DFT results

Calculations on monoclinic Rb2Y4Cu4S9 [C2/m] with DFT-r2SCAN yield a nearest-neighbour Cu–S distance of 2.33 Å, a nearest-neighbour Y–S distance of 2.68 Å and a nearest-neighbour Rb–S distance of 3.22 Å.
With DFT-r2SCAN, we obtain for tetragonal Y2CuZn3Al4 [P-4m2] an unscreened free-carrier plasma energy ħω_p of 5.15 eV, a lowest of the three principal unscreened plasma energies of 5.00 eV, a lowest-energy plasmon of 13.90 eV, an α_s (opaque sample) of 41 %, a T_lum (film thickness 10 nm) of 21 % and a width of the energy range where the principal components of Re ε differ in sign of 0.00 eV.
With DFT-r2SCAN, we obtain for orthorhombic Ba3Pt2Au [Cmmm] a Ba 5d contribution to N(E_F) in states per eV per Ba atom of 0.44, a Pt 5d contribution to N(E_F) in states per eV per Pt atom of 0.075 and an Au 5d contribution to N(E_F) in states per eV per Au atom of 0.025.
With r²SCAN+rVV10, we obtain for monoclinic CsNp2Cl6 [C2/m] an abs(m_spin) on Np (SOC) of 3.78 μB and a net spin magnetisation including spin-orbit coupling of 8.77 μB per formula unit.
With r²SCAN+rVV10, we obtain for Fm-3m SrO(100) on 4H SiC(11-20) a work of separation W_sep of 1.86 J/m2, a shortest film–substrate distance of 1.82 Å and a dipole potential step across the interface of -5.43 eV.
Calculations on the hexagonal WN(10-10)/tetragonal PbF4(001) interface with r²SCAN+rVV10 yield a shortest film–substrate distance of 1.82 Å and a dipole potential step across the interface of -3.32 eV.
Calculations on orthorhombic Ge2SeS [Pmc21] with r²SCAN+rVV10 yield a C11 of 97.1 GPa, a C12 of 37.0 GPa, a C13 of 13.0 GPa, a C22 of 40.1 GPa, a C23 of 8.3 GPa and a C33 of 48.5 GPa.
With DFT-HSE06, we obtain for trigonal Nb2Sn2S7Se [P3m1] (pressure: 1 GPa) a density of states within about 0.4 eV of the Fermi energy of 0.290 states/eV per atom.